Simulation summary

* AgV3O8 [P21/m]: r2SCAN density 4.32 g/cm³, energy relative to competing phases -9 meV atom⁻¹, cohesive energy (E_coh) 5.53 eV per atom
* tetragonal intermetallic TaRhNiLi [I-4m2], lattice parameters set to TaRhNiCu values: r²SCAN+rVV10 net magnetization 0.00 μB per atom
* rhombohedral La2O3 (lanthana) [R-3c], temperature: 300: Boltzmann equation in PET-MAD, on a structure that the potential relaxed and DFT didn't direction-averaged lattice thermal conductivity at room temperature from the phonon BTE with a machine-learning interatomic potential 6.15 W/mK, κ_L along the highest-κ_L direction (BTE, MLIP, 300 K) 6.77 W/mK, lattice thermal conductivity along the least conductive direction at room temperature (BTE, machine-learned potential) 4.91 W/mK, κ_L,max/κ_L,min at room temperature (MLIP, BTE) 1.38, average lattice thermal conductivity without isotope scattering at room temperature from the Boltzmann transport equation with a machine-learned interatomic potential 6.15 W/mK, average phonon linewidth as a percentage of frequency at room temperature from a BTE calculation with a machine learning potential (MLP) 3.13 %
* orthorhombic intermetallic YRu2Ga3 [Cmcm]: r2SCAN hyperbolic bandwidth 0.00 eV, average interband ε₂ between 800 and 2500 nm 37
* rhombohedral intermetallic La2Co3Ni [R-3m]: r2SCAN highest spin moment in any atom-centred sphere 1.59 Bohr magnetons
* tetragonal AgMg2AlTe4 (silver magnesium aluminum telluride) [I-42m]: r²SCAN+rVV10 formation energy relative to the convex hull 6 meV atom⁻¹, cohesive energy (E_coh) 3.28 eV per atom, density 4.53 g/cm³, ΔH_f (incl. SOC) -0.698 eV per atom
* Sr2ZnSbO6 [I4/m]: r2SCAN net magnetization 0.10 μB per atom
* AgCuSb [F-43m], -4.5% biaxial strain in the (001) plane: r2SCAN (remark: without LO-TO splitting) ω_max(Γ) 193 cm⁻¹
* ZrTa5C2 [Pm]: r2SCAN density 13.67 g/cm³, energy relative to competing phases 48 meV atom⁻¹, cohesive energy (E_coh) 8.08 eV per atom, density of states at the Fermi level 0.43 per eV per atom
* Ti4GaC2O [P-6m2]: HSEsol atomic volume 11.3 Å³/atom
* orthorhombic intermetallic BaSrPt2Sn6 [Amm2]: r2SCAN density 8.244 g/cm³, average distance from each atom to its closest neighbor 2.842 angstrom, unit-cell edge length a 6.933 angstrom, unit cell dimension b 6.944 angstrom, c-axis lattice parameter 11.11 angstrom, mean separation ⟨d⟩ between barium and its 17 closest neighbors 3.727 angstrom
* antiperovskite CuCo3N: PBEsol spin-resolved plasma frequency (majority channel) 3.0 eV, N(E_F) for majority spin 0.20 per eV per atom, λ_ep for majority-spin carriers 0.71, majority-spin transport electron-phonon coupling constant 0.65, minority-spin plasma energy 2.0 eV, minority-spin density of states at the Fermi level 2.04 per eV per atom
* tetragonal Sr2SnO4 (strontium orthostannate) [P42/ncm], T/K = 300: r2SCAN 50% thermal conductivity accumulation frequency 73 cm⁻¹, 90% thermal conductivity accumulation frequency 353 cm⁻¹
* hexagonal ScMn3Ge2 (scandium manganese germanide) [P63/mmc]: r2SCAN net magnetization 0.47 μB per atom
* Rb3TlNp2Te6 [C2/m]: r²SCAN+rVV10 μ_0M_s 0.15 T, spin polarization at E_F 16 %
* cubic CuCdCr4Se8 (copper cadmium chromium selenide) [F-43m]: r2SCAN elastic stiffness C11 103 GPa, elastic stiffness C12 60.3 GPa, elastic stiffness C44 25.2 GPa